With DFT-r2SCAN, we obtain for B2 N2 Zr3 (space group No. 187) a volume of 11.3 Å^3/atom.